Calculated properties

Crystal	Symmetry	Theory	Result
FePdO4	No. 109	r²SCAN+U	phonon band centre 373 1/cm; Debye temperature ΘD based on the mean phonon frequency ⟨ω⟩ 715 K; widest gap in the phonon density of states 40 1/cm; zero-point vibrational energy 69.3 meV/atom; cv at 298 K 0.497 kJ/(kg K)
BaCrSn2F8	P-1	r²SCAN+U+rVV10	Ba phonon band center 103 1/cm; Cr phonon band center 232 1/cm; Sn phonon band center 121 1/cm; F phonon band center 251 1/cm
ordered GaAs0.25P0.75	No. 215	r2SCAN	Ga phonon band center 180 1/cm; As phonon band center 197 1/cm; P phonon band center 316 1/cm
Ge2Se3	No. 166	r²SCAN+rVV10	Ge phonon band center 135 1/cm; Se phonon band center 131 1/cm
Li4Be3(PO4)3Br	No. 218	r2SCAN	Li phonon band center 375 1/cm; Be phonon band center 681 1/cm; P phonon band center 661 1/cm; O phonon band center 551 1/cm; Br phonon band center 87 1/cm
BiSbO3	No. 58	r²SCAN+rVV10	Bi phonon band center 115 1/cm; Sb phonon band center 157 1/cm; O phonon band center 388 1/cm
BaZrWO6	No. 163	r2SCAN	Ba phonon band center 84 1/cm; Zr phonon band center 216 1/cm; W phonon band center 179 1/cm; O phonon band center 439 1/cm
La2H4S	No. 166	r2SCAN	La phonon band center 126 1/cm; H phonon band center 876 1/cm; S phonon band center 213 1/cm
Ca3YTi4O12	No. 6	r²SCAN+U	phonon band centre 336 1/cm; Debye temperature ΘD based on the mean phonon frequency ⟨ω⟩ 644 K; widest gap in the phonon density of states 0 1/cm; zero-point vibrational energy 62.5 meV/atom; cv at 298 K 0.667 kJ/(kg K)
Ag2AuAlF6	No. 12	r2SCAN	Ag phonon band center 97 1/cm; Au phonon band center 96 1/cm; Al phonon band center 443 1/cm; F phonon band center 307 1/cm